According to r2SCAN+U, Cl₆MnTc in R3̄, No. 148 has a total spin moment of 2.0 μB/formula unit.
According to MS2, Ag₃CrSe₄ in P4̄3m, No. 215 has a total spin moment of 1.45 μB/formula unit.
At the DFT-r2SCAN level, HfO₆Sr₂Ta in P2₁/c, No. 14 shows a total spin moment of 0.00 μB/formula unit.
According to DFT (LDA), Ce₂S₅Sn in Pbam, No. 55 has a total spin moment of 1.33 μB/formula unit.
At the DFT-r2SCAN level, Ba4S3 in Pm-3m shows a total spin moment of 0.00 μB/formula unit.
At the DFT-r2SCAN level, InO₅SiTb in C2/c, No. 15 (remark: 4f moments left out) shows a total spin moment of 0.00 μB/formula unit.
At the DFT-r2SCAN level, LaNp₂O₉Rb₃ in P3̄m1, No. 164 shows a total spin moment of 0.00 μB/formula unit.
At the PBE+U level, Na2CoC2O6 in P-1 shows a total spin moment of 0.00 μB/formula unit.
At the DFT-PBEsol level, Al₂CoFeIr₂Nb₂ in P4̄m2, No. 115 (remark: another spin order may be lower) shows a total spin moment of 2.88 μB/formula unit.
At the DFT-r2SCAN level, FePrRu₃Si₄ in I4/mmm, No. 139 (remark: 4f moments left out; the magnetic order is undecided) shows a total spin moment of 0.00 μB/formula unit.
According to r2SCAN+rVV10, Ir₂O₉Sr₃ in C2, No. 5 has a total spin moment of 0.00 μB/formula unit.
At the r2SCAN+U level, FeTi2NbO8 in C2/m shows a total spin moment of 0.00 μB/formula unit.
At the DFT (LDA) level, Fe₂Ni₃Zn in P4/mmm, No. 123 shows a total spin moment of 0.00 μB/formula unit.
At the DFT-PBE level, Mn₆Si₆Zr in P6/mmm, No. 191 (remark: other calculations of this phase find no net moment) shows a total spin moment of 10.45 μB/formula unit.
At the DFT-r2SCAN level, GeO₅SnZn in Pnnm, No. 58 shows a total spin moment of 0.00 μB/formula unit.
According to DFT (LDA), Cr2MoAu12 in I4/m (remark: another spin order may be lower) has a total spin moment of 7.77 μB/formula unit.